Calculated properties

Calculations on BaMgAsBr (P4/nmm) (ε_biax = -1% in the (110) plane) with r2SCAN yield a strain normal to the (110) plane of 0.536 %.

Calculations on stannite Cu2CdSiTe4 (I-42m) (+2.4% biaxial strain in the (110) plane) with HSE06 yield a strain normal to the (110) plane of -1.740 %.

With r2SCAN, we obtain for rutile SnO2 (P42/mnm) (+1.2% biaxial strain in the (110) plane) a strain normal to the (110) plane of -0.452 %.

With r2SCAN, we obtain for InGaAl₂N₄ (P4̄2m) (ε_biax = +2.4% in the (110) plane) a strain normal to the (110) plane of -1.265 %.